Compound	Space group	Functional	Result
orthorhombic YGa3Al2N6	C222, orthorhombic	r2SCAN	cell volume (24 atoms) 289.5 Å³; volume per atom 12.06 Å³
monoclinic Hf4CN3	C2/m, monoclinic	r2SCAN	unit cell volume (16 atoms) 187.6 Å³
tetragonal Al4SbAs2P	P-42m, tetragonal	GFN1-xTB (tight binding)	cell volume 179.0 Å³; number of atoms in the cell 8
La4YSe7	Cm	r2SCAN+rVV10	volume of the conventional unit cell (24 atoms) 695.0 Å³; volume per atom 28.96 Å³